cubic ordered Mg0.75Cd0.25S (P-43m)
functional: r2SCAN meta-GGA
mass per unit volume: 2.79 g/cm^3
E_compound − E_competing phases: 24 meV per atom
cohesive energy: 3.69 eV per atom

HfSnO4 (P2/m), (50-1) surface
functional: r2SCAN meta-GGA
γ_surf: 1.26 J/m²

NiMnP2O7 (C2)
functional: r2SCAN+U, with HSE06's ε∞
largest squared coupling factor of the longitudinal thickness mode: 2.0 %
maximum longitudinal piezoelectric voltage coefficient: 102.6 mV m/N
maximum energy harvesting figure of merit e31,f²/ε: 23.8 GPa
maximum thickness-shear electromechanical coupling coefficient k²: 19.1 %

orthorhombic InAlPSb (Pmc2_1)
functional: r2SCAN meta-GGA
E_f: -0.38 eV per atom

rhombohedral MgNiCo3O8 (R-3m)
functional: r2SCAN+U
Curie–Weiss θ: -121 K

monoclinic Cs8HfMo6O24 (C2/m)
functional: r2SCAN meta-GGA
modulus of rigidity (G): 9.5 GPa
Young's modulus E: 25.2 GPa
ν: 0.33
mass per unit volume: 4.57 g/cm^3
bulk modulus: 24.1 GPa
universal anisotropy index (5G_V/GR + KV/KR − 6): 1.7

MgMnF6 (R-3)
functional: r2SCAN+U
net magnetization: 0.38 μB per atom

monoclinic MnCu6Au2 (C2/m)
functional: r2SCAN meta-GGA
Vzz at the Mn nucleus: 1.90 ×10²¹ V/m²
asymmetry parameter η of the Mn EFG tensor: 0.01
absolute value of eQV_zz/h at the manganese nucleus: 15.2 MHz
Mn NQR frequency ν_NQR (highest line): 4.56 MHz

orthorhombic K2LiMnAs2 (Ibam)
functional: HSE06 hybrid DFT
theoretical band-gap energy: 0.00 eV

monoclinic BiMgVO5 (P2_1/c), vacancy on the Mg sublattice
functional: r2SCAN with HSE06 band edges
remark: further charges may be stable
zero-phonon energy for electron capture at a centre of charge -1: 2.98 eV
Franck-Condon shift dFC for capture of an electron by a center of charge -1: 1.25 eV
⟨ħω⟩ (e⁻ capture, initial q = -1): 49 meV
Huang–Rhys factor (lower bound) for electron capture in the -1 charge state: 25.8
classical nonradiative multiphonon (NMP) barrier for electron capture in charge state -1: 0.59 eV
peak emission energy Eem for electron capture at charge -1 (if radiative): 1.72 eV

chalcopyrite zinc germanium diphosphide, vacancy on the Zn sublattice, in the growth regime where the defect forms most readily
functional: r2SCAN with HSE06 band edges
remark: further charges may be stable
energy of formation for net charge +1 with the electron chemical potential at the VBM: 1.95 eV
energy of formation for net charge 0 with the electron chemical potential at the VBM: 2.48 eV
energy of formation for net charge -2 with the electron chemical potential at the VBM: 3.29 eV

monoclinic Ti3VMo (P2_1/m)
functional: r2SCAN meta-GGA
plasma energy: 2.17 eV
root-mean-square Fermi velocity: 1.77 ×10⁵ m/s
electrical resistivity times electron MFP: 20.7 ×10⁻¹⁶ Ω m²
minimum plasma frequency: 2.02 eV
largest principal plasma frequency: 2.33 eV
ρλ product along the best axis: 19.2 ×10⁻¹⁶ Ω m²